Computed values

In3 Zn1 (R-3m, No. 166)
functional: DFT (r2SCAN)
energy above hull: 60 meV/atom
cohesive energy: 2.12 eV/atom
states at Fermi level: 0.37 per eV per atom
unenhanced Sommerfeld coefficient: 3.48 mJ/(mol K²)
density: 7.14 g/cm³

Ge2 In4 La2 Rh1 (I4/mmm, No. 139), lattice parameters set to La2RhAl4Ge2 values
functional: PBEsol+DMFT
electronic heat capacity coefficient γ: 6.426 mJ/(mol K²)

Au2 Ga4 Y1 (Pnma, No. 62)
functional: DFT (r2SCAN)
energy above hull: 8 meV/atom
cohesive energy: 3.70 eV/atom
states at Fermi level: 0.25 per eV per atom
unenhanced Sommerfeld coefficient: 4.06 mJ/(mol K²)
density: 9.80 g/cm³
formation energy with spin-orbit coupling: -0.538 eV/atom

Nb2PtBe2 (P4/mbm)
functional: DFT (r2SCAN)
energy above hull: 0.0 meV/atom
cohesive energy: 5.76 eV/atom
states at Fermi level: 0.44 per eV per atom
unenhanced Sommerfeld coefficient: 5.20 mJ/(mol K²)
density: 9.92 g/cm³
formation energy with spin-orbit coupling: -0.538 eV/atom

Ta5Nb2 (R-3m)
functional: PBEsol+DMFT
electronic heat capacity coefficient γ: 22.603 mJ/(mol K²)

Ge2 Si1 Ti3 Zr3 (P-62m, No. 189)
functional: PBEsol+DMFT
electronic heat capacity coefficient γ: 13.608 mJ/(mol K²)

Au3 S3 Sb1 (R3c, No. 161)
functional: DFT (r2SCAN)
isochoric heat capacity (50 K): 77.0 J/(mol K)
isochoric heat capacity (100 K): 111.3 J/(mol K)
isochoric heat capacity (200 K): 148.4 J/(mol K)
isochoric heat capacity (298 K): 161.7 J/(mol K)
isochoric heat capacity (600 K): 170.8 J/(mol K)
isochoric heat capacity (1000 K): 173.6 J/(mol K)

PdB (P-3m1)
functional: DFT-PBEsol
entropy at 298.15 K: 41.10 J/(mol K)